{"compound": "hexagonal GeSb4Te7", "space_group": "#164", "method": "rVV10", "volume of the unit cell (Z = 1) [Å³]": 397.4, "volume per atom [Å³]": 33.11}
{"compound": "Sn6NbZr11", "space_group": "#162", "method": "DFT-r2SCAN", "unit cell volume (18 atoms) [Å³]": 392.9, "volume per atom [Å³]": 21.83}
{"compound": "CoO", "space_group": "#194", "method": "HSE06+D3", "conventional cell volume [Å³]": 113.0, "number of formula units Z": 6}
{"compound": "Nb2SiC", "space_group": "#194", "method": "PET-MAD-S 1.6 (machine-learned potential)", "volume of the conventional unit cell [Å³]": 111.2, "number of atoms in the cell": 8}